| Formula | Space group | Case | Theory | Remark | Result |
|---|---|---|---|---|---|
| Fr4NaHg3F12 | Im-3m | - | r2SCAN | - | Fermi-level DOS including spin-orbit effects 0.29 per eV per atom |
| NaErCl₄ | P2/c, #13 | - | r²SCAN+rVV10 | - | B0 25 GPa |
| non-crystalline C₅₅Si₄₅ (2.660 g/cc) | - | - | r²SCAN+rVV10 | a learned potential made the glass; the glass is under strong stress | harmonic phonon specific heat at 100 K 0.159 J g⁻¹ K⁻¹; harmonic phonon specific heat at 150 K 0.338 J g⁻¹ K⁻¹; harmonic phonon specific heat at 200 K 0.511 J g⁻¹ K⁻¹; harmonic phonon specific heat at 250 K 0.658 J g⁻¹ K⁻¹; harmonic phonon specific heat at 300 K 0.776 J g⁻¹ K⁻¹; harmonic phonon specific heat at 400 K 0.942 J g⁻¹ K⁻¹ |
| Hg2USe2 | C2/m | - | r²SCAN+rVV10 | - | mean atomic volume 28.3 A^3/atom |
| TiNbSnC | P3̄m1, #164 | - | r2SCAN | - | mean imaginary dielectric constant ε₂ due to interband transitions at wavelengths of 800 to 2500 nm 36 |
| MgGa₂SiP₄ | Pmn2₁, #31 | - | r2SCAN | - | calculated direct gap Eg^dir 1.79 eV |
| CrHfCN | P4/mmm, #123 | Pb_{Hf} center, 1 in 8 | N12 | - | N(E) within ~0.4 eV of EF 0.324 states/eV per atom; total spin moment per cell 0.000 μ_B; largest local magnetic moment (spin contribution) 2.362 μ_B |
| KAcHfO₄ | I4mm, #107 | - | HSE06 | - | calculated direct gap Eg^dir 5.41 eV; calculated band-gap energy (incl. SOC) 5.23 eV; calculated direct band gap with SOC 5.27 eV |
| In₄GeS₄ | Pa3̄, #205 | - | HSE06 | - | calculated direct gap Eg^dir 2.01 eV; calculated band-gap energy (incl. SOC) 1.96 eV; calculated density 4.66 g/cm^3; energy above the convex hull of competing phases -9 meV per atom |
| YRhBC | P4/nmm | - | r2SCAN | - | reflectance at a wavelength of 450 nm 47 %; reflectance at a wavelength of 550 nm 45 %; reflectance at a wavelength of 633 nm 48 %; reflectance at a wavelength of 650 nm 50 % |
| Cs₃RbTlBr₅ | P1, #1 | - | r2SCAN | - | one-third of the trace of the high-frequency dielectric tensor 2.720; orientationally averaged refractive index in the long-wavelength limit 1.649 |
| CsAlSe₂ | C2/c, #15 | - | G₀W₀@r²SCAN, before the exciton | - | calculated fundamental gap from G0W0 without electron–hole interaction 4.75 eV |
| MnAu6In2 | P42/mnm | - | r2SCAN | - | manganese 3d density of states at the Fermi energy per eV per manganese atom 0.41; gold 5d density of states at the Fermi energy per eV per gold atom 0.086; indium 5s density of states at the Fermi energy per eV per indium atom 0.12; indium 5p density of states at the Fermi energy per eV per indium atom 0.39 |
| TiZnPb2 | P4/mmm | - | HSE03 | - | B0 68 GPa |
| Cs3IrCl7 | P4/mbm | - | r²SCAN+rVV10 | - | mean atoms-in-molecules (AIM) basin volume for Cs 37.8 Å³; mean atoms-in-molecules (AIM) basin volume for Ir 13.9 Å³; mean atoms-in-molecules (AIM) basin volume for Cl 30.9 Å³ |
| Li₂NiGeO₄ | Imma, #74 | - | r²SCAN+U | - | largest altermagnetic splitting between spin-up and spin-down bands 0.39 eV; mean altermagnetic spin-splitting energy ⟨ΔE⟩ 0.060 eV; energy by which the lowest altermagnetic ordering is favored over its best non-AM competitor 33.6 meV per magnetic atom |
| ScSb₃Te₆ | R3̄m, #166 | electrons | HSE06 + SOC | - | Seebeck coefficient at 600 K and a carrier concentration of 1e+18 cm⁻³ -598 μV K⁻¹; Seebeck coefficient at 600 K and a carrier concentration of 1e+19 cm⁻³ -402 μV K⁻¹; Seebeck coefficient at 600 K and a carrier concentration of 1e+20 cm⁻³ -214 μV K⁻¹; Seebeck coefficient at 600 K and a carrier concentration of 1e+21 cm⁻³ -78 μV K⁻¹ |
| RbTbCdTe₃ | Cmcm, #63 | - | r²SCAN+rVV10 | - | electron effective mass 0.55 m_0 |
| Cmcm Pd3S(001) on Fd-3m Bi2Sn2O7(110) | - | - | r²SCAN+rVV10 | - | smallest cross-interface atomic separation 2.16 Å |
| MgZnMo₂O₈ | P2, #3 | - | PBEsol | - | B0 145 GPa |
| (101̄4)-oriented GeAs₂Se₄ surface | R3̄m, #166 | Se termination above As | r²SCAN+rVV10 | - | surface formation energy 0.33 J m-2 |
| MgTaO3 | R32 | - | r2SCAN | - | net spin moment 0.00 Bohr magnetons per atom |
| ZrNiGe | Pnma | - | r2SCAN | - | rms displacement of Zr along the a axis at 298 K 0.061 Å; root mean square displacement (RMSD) of Zr along the crystallographic b axis at 298 K 0.066 Å; u_rms of Zr along c at 298 K 0.064 Å; rms displacement of Ni along the a axis at 298 K 0.080 Å; root mean square displacement (RMSD) of Ni along the crystallographic b axis at 298 K 0.075 Å; u_rms of Ni along c at 298 K 0.072 Å |
| CeCo2As2 | I4/mmm | - | r2SCAN | - | reflectance at a wavelength of 450 nm 42 %; reflectance at a wavelength of 550 nm 50 %; reflectance at a wavelength of 633 nm 52 %; reflectance at a wavelength of 650 nm 53 % |